Compound; Symmetry; Case; Functional; Remark; Result
ZrVSi; I4/mmm; -; r²SCAN; -; "interband contribution to ε2 at 3 eV 13; interband contribution to ε2 at 5 eV 9.0"
N2S2Sr5; C2/m; -; r2SCAN+rVV10; -; volume per atom 24.9 Å³ per atom
VO(HPO4)·4H2O; P-1; -; r2SCAN+U+rVV10; -; Curie-Weiss temperature θCW 1.3 K
Ta3Sn/AlGaN2(0001); -; -; r²SCAN; -; interface energy E_int 0.43 J/m^2
CoGe4Ni6Pd; P4mm; 2:2 superlattice; PET-OMat-S (machine-learned potential); -; volume per atom 12.8 Å³ per atom
BeMn3Nb3Si2; P-62m; (11-20) facet; r²SCAN; -; specific surface energy 2.50 J/m^2
C12H8F2OS; P-1; -; r2SCAN + spin-orbit coupling; -; "spin splitting of the valence band 0.00 meV; VB spin-splitting coefficient α 0.00 eV Å; SOC-induced conduction-band spin splitting 0.00 meV; coefficient α of the linear-in-k spin splitting in the conduction band 0.00 eV Å"
CdCu2S2SiTe2; C2; -; r2SCAN + spin-orbit coupling; The undoped crystal's own electrons and holes change the coefficient by 10 μV/K or more up to 10¹⁸ per cm³ at 900 K, and the second set's often at heavier doping and lower temperature too. Those values hang on the gap, and on giving electrons and holes the same relaxation time. r2SCAN usually makes a gap too narrow. HSE06 gives these bands a gap of 1.55 eV; "Seebeck coefficient α (undoped, direction of maximum σ, T = 600 K) -315 μV/K; Seebeck coefficient α (undoped, direction of maximum σ, T = 900 K) -336 μV/K; 600 K undoped thermopower along the axis of second-highest σ -481 μV/K; 900 K undoped thermopower along the axis of second-highest σ -296 μV/K; intrinsic S at T = 600 K along the principal axis with the smallest σ -685 μV/K; intrinsic S at T = 900 K along the principal axis with the smallest σ -440 μV/K"
LaGdO3 (lanthanum gadolinium oxide); Pnma; site: Gd; r2SCAN+U ΔSCF, scaled to measurement; -; estimated energy of the first Ce³⁺ 4f–5d absorption band 2.57 eV
AlRh4Sc2Zn; P4/mmm; -; MACE-MPA-0 (machine-learned potential); -; ΔEf -0.94 eV per atom
SSc2Te; R3m; (10-10) biaxial strain, ε = -1%; PBEsol; -; volume per atom 20.1 Å³ per atom
CrTiO4; P21/c; -; r²SCAN; -; magnetization M 0.33 Bohr magnetons per atom
RbCd(CO3)F; P-6c2; -; r²SCAN; -; "E_above_hull 0.0 meV per atom; E_coh 4.62 eV per atom; theoretical density 4.29 g/cm3"
GeTa4Zn; P4/mcc; -; r²SCAN; -; "mean atoms-in-molecules (AIM) basin volume for Ta 16.9 Å3; mean atoms-in-molecules (AIM) basin volume for Zn 14.9 Å3; mean atoms-in-molecules (AIM) basin volume for Ge 17.2 Å3"
Au6GeMg5; Cmmm; -; r²SCAN; -; "partial DOS of Au 5d states at EF per eV and Au atom 0.058; partial DOS of Ge 4s states at EF per eV and Ge atom 0.083; partial DOS of Ge 4p states at EF per eV and Ge atom 0.50"
Se3SiY4; Pm-3m; -; r²SCAN; -; ΔEf -1.82 eV per atom
CaGe6Pt2Sr; Amm2; lattice fixed to that of BaSrPt2Ge6; PBEsol; -; softest optical mode frequency at q = 0 (negative if unstable) 72.56 cm-1
CuO2SeSr2; P4/mmm; -; r²SCAN; -; magnetization M 0.00 Bohr magnetons per atom
GeTe4Ti; Cmc21; -; HSE06+D3(BJ); -; "calculated widest band gap in the vicinity of the Fermi level 0.588 eV; calculated gap between the highest occupied and lowest unoccupied levels 0.588 eV"
Br12CoSc7; R-3; electron carriers; r2SCAN + spin-orbit coupling; "The undoped crystal's own electrons and holes change the coefficient by 10 μV/K or more up to 10²⁰ per cm³ at 300 K, up to 10²¹ at 600 K and up to 10²¹ at 900 K, and the second set's often at heavier doping and lower temperature too. Those values, of which some even have their sign reversed, hang on the gap, and on giving electrons and holes the same relaxation time. r2SCAN usually makes a gap too narrow. HSE06 gives these bands a gap of 0.64 eV; The electrons are so heavy that they may hop rather than move in bands, which the calculation assumes"; "Seebeck coefficient (1e+18 cm⁻³ doping, 300 K) 205 μV/K; Seebeck coefficient (1e+19 cm⁻³ doping, 300 K) 66 μV/K; Seebeck coefficient (1e+20 cm⁻³ doping, 300 K) -272 μV/K; Seebeck coefficient (1e+21 cm⁻³ doping, 300 K) -95 μV/K"
ikunolite (Bi4S3); R-3m; (0001) surface; r2SCAN+rVV10; -; specific surface energy 0.19 J/m^2
Au5Ca; F-43m; (100) facet, a half-occupied layer of Au termination above 2 Au; r²SCAN; -; mean tensile surface stress (τ11 + τ22)/2 1.3 N/m
Cd3Se4TeZn2; R3m; -; PBEsol; -; volume per atom 26.9 Å³ per atom
KSe3; C2; p-type conduction; r2SCAN + spin-orbit coupling; The undoped crystal's own electrons and holes change the coefficient by 10 μV/K or more up to 10¹⁸ per cm³ at 600 K and up to 10¹⁹ at 900 K, and the second set's often at heavier doping and lower temperature too. Those values, of which some even have their sign reversed, hang on the gap, and on giving electrons and holes the same relaxation time. r2SCAN usually makes a gap too narrow. HSE06 gives these bands a gap of 1.12 eV; "Seebeck coefficient (1e+18 cm⁻³ doping, 600 K) 528 μV/K; Seebeck coefficient (1e+19 cm⁻³ doping, 600 K) 382 μV/K; Seebeck coefficient (1e+20 cm⁻³ doping, 600 K) 197 μV/K; Seebeck coefficient (1e+21 cm⁻³ doping, 600 K) 72 μV/K"
K2MgNpTe4; P2/m; -; r2SCAN+rVV10; -; volume per atom 34.2 Å³ per atom
orthorhombic cobalt monoboride (210)/c-BN(100) junction; -; -; r2SCAN+rVV10; -; "closest atomic contact across the interface 1.52 angstrom; interface dipole Δ 0.99 eV"
O19Sb6Sr4; I23; -; r2SCAN+rVV10; -; B0 91 GPa
cubic perovskite cesium calcium chloride; Pm-3m; -; B3LYP; -; calculated bandgap energy 6.89 eV
I-42d AgGaS2(103) on I-42d AgAlSe2(103); -; -; r2SCAN+rVV10 with dielectric-dependent hybrid r2SCAN band edges; not checked against measurements; "valence band step from AgAlSe2 to AgGaS2 -0.09 eV; conduction band step from AgAlSe2 to AgGaS2 -0.22 eV"
AlAs3NaSb; Pnma; temperature: 300; Boltzmann equation in r2SCAN+rVV10; -; "average κL at 300 K (BTE, r2SCAN) 1.15 W/(m K); lowest directional κL at 300 K (r2SCAN, phonon BTE) 0.54 W/(m K); anisotropy factor κ_lat(max)/κ_lat(min) at T = 300 K from the BTE with the r2SCAN meta-GGA 4.04; average phonon linewidth-to-frequency ratio at 300 K from the Boltzmann transport equation with r2SCAN 4.55 %; coherence fraction κC/(κP + κC) at 300 K from r2SCAN BTE calculations 13.54 %"
AgBr6CuHgZn; C2; -; r2SCANh; -; ΔEf -0.69 eV per atom
GeSb2Se4; R-3m; -; HSE06 + spin-orbit coupling; -; "undoped conductivity σ along lattice vector a divided by scattering time τ at 300 K 0.0022 ×10¹⁸ per Ω m s; undoped conductivity σ along lattice vector a divided by scattering time τ at 600 K 0.12 ×10¹⁸ per Ω m s; undoped conductivity σ along lattice vector a divided by scattering time τ at 900 K 0.70 ×10¹⁸ per Ω m s; relaxation-time-normalized electrical conductivity of the undoped crystal parallel to the c axis at 300 K 0.00095 ×10¹⁸ per Ω m s; relaxation-time-normalized electrical conductivity of the undoped crystal parallel to the c axis at 600 K 0.044 ×10¹⁸ per Ω m s; relaxation-time-normalized electrical conductivity of the undoped crystal parallel to the c axis at 900 K 0.25 ×10¹⁸ per Ω m s"